Simulation summary

## monoclinic Ca1 Cu1 O4 Rh1 (No. 15)
r2SCAN+U results
unit cell volume (Z = 4): 326.8 Å³
volume per atom: 11.67 Å³

## cubic perovskite barium metasilicate
r2SCAN meta-GGA results
unit cell volume: 54.46 Å³
number of formula units Z: 1

## orthorhombic As1 P1 Sn1 Zn1 (No. 24)
r2SCAN meta-GGA results
unit cell volume: 382.2 Å³
number of atoms in the cell: 16

## monoclinic I2 Te2 Th1 (No. 12)
PET-MAD-S 1.6+D3(BJ) (machine-learned potential) results
unit cell volume (Z = 4): 826.8 Å³

## rhombohedral N1 Ti3 Zn1 (No. 166)
PET-MAD-S 1.6 (machine-learned potential) results
unit cell volume (hexagonal axes): 204.6 Å³
number of formula units Z: 3

## monoclinic Lu4 S4 Te3 (No. 12)
r2SCAN meta-GGA results
unit cell volume (Z = 2): 578.5 Å³
volume per atom: 26.30 Å³

## Nb3Mo3PtAl (R3)
DFT (PBEsol) results
unit cell volume (hexagonal axes): 383.0 Å³
number of atoms in the cell: 24

## cubic Cd1 Ga3 Sb4 (No. 215)
r2SCAN meta-GGA results
unit cell volume: 240.4 Å³
number of atoms in the cell: 8

## cubic Cl8 Na6 Sn1 (No. 225)
r2SCAN+rVV10 results
unit cell volume (Z = 4): 1415 Å³
volume per atom: 23.59 Å³

## Ca2Ag (I4/mcm)
vdW-DF3-opt1 results
unit cell volume: 353.7 Å³
number of atoms in the cell: 12

## hexagonal Ge1 In1 N2 Zr4 (No. 187)
PET-OMat-S (machine-learned potential) results
unit cell volume (8 atoms): 134.6 Å³

## tetragonal Ag1 Sc1 Te2 (No. 113)
PET-OMat-S+D3(BJ) (machine-learned potential) results
unit cell volume (Z = 2): 202.3 Å³

## BiSbCl6 (P3)
HSE06+D3 results
unit cell volume: 222.6 Å³
number of formula units Z: 1

## RbInF2Cl2 (P4/mmm)
PBEsol+D3(BJ) results
unit cell volume (6 atoms): 140.2 Å³
volume per atom: 23.36 Å³

## orthorhombic In2 Pt3 Sb1 Zr3 (No. 44)
r2SCAN meta-GGA results
unit cell volume (18 atoms): 391.7 Å³

## Cu2ZnTiSe4 (C2)
DFT (PBEsol) results
unit cell volume: 344.0 Å³
number of atoms in the cell: 16

## orthorhombic ordered Hf0.5Zr0.5WSi (No. 38)
r2SCAN meta-GGA results
unit cell volume (12 atoms): 201.8 Å³
volume per atom: 16.82 Å³

## monoclinic Ag3 Cl6 Mn1 (No. 14)
HSE06 hybrid DFT results
unit cell volume (Z = 2): 486.2 Å³
volume per atom: 24.31 Å³

## orthorhombic gallium tantalate (No. 30)
r2SCAN meta-GGA results
unit cell volume: 127.6 Å³
number of formula units Z: 2

## rhombohedral chromium(III) chloride
r2SCAN+U results
unit cell volume (hexagonal axes, Z = 6): 567.4 Å³
volume per atom: 23.64 Å³

## rhombohedral Al1 Ni2 P1 Ti2 (No. 160)
DFT-LDA results
unit cell volume (hexagonal axes, 18 atoms): 247.2 Å³

## rhombohedral Ga3 Ge1 Se3 (No. 160)
r2SCAN+rVV10 results
unit cell volume (hexagonal axes): 504.6 Å³
number of formula units Z: 3

## titanium dioxide-II
GFN1-xTB (tight binding) results
unit cell volume (12 atoms): 109.9 Å³

## rutile MgF2 (P42/mnm)
r2SCAN meta-GGA results
unit cell volume: 65.10 Å³
number of formula units Z: 2

## perovskite potassium magnesium fluoride (No. 221)
DFT (PBEsol) results
unit cell volume: 63.43 Å³
number of atoms in the cell: 5
volume per atom: 12.69 Å³

## tetragonal Pt4 Sc5 Sn1 (No. 123)
DFT (PBEsol) results
unit cell volume: 182.9 Å³
number of formula units Z: 1

## trigonal Ag2 Pb1 Th2 Tl1 (No. 156)
r2SCAN meta-GGA results
unit cell volume (6 atoms): 155.6 Å³

## Pb3SnSe3Te (R3m)
HSEsol results
unit cell volume (hexagonal axes): 695.7 Å³
number of atoms in the cell: 24
volume per atom: 28.99 Å³

## tetragonal Ca2 Ge1 O6 Ti1 (No. 123)
DFT (PBEsol) results
unit cell volume: 109.3 Å³
number of formula units Z: 1

## rhombohedral Si1 Sn4 Te5 (No. 160)
r2SCAN+rVV10 results
unit cell volume (hexagonal axes): 913.2 Å³
number of formula units Z: 3

## LiCuGa2O4 (P-6m2)
mBEEF results
unit cell volume: 87.07 Å³
number of atoms in the cell: 8
volume per atom: 10.88 Å³

## monoclinic Ge2 N4 Sn1 (No. 6)
PET-OMAD-S (machine-learned potential) results
unit cell volume: 189.5 Å³
number of formula units Z: 2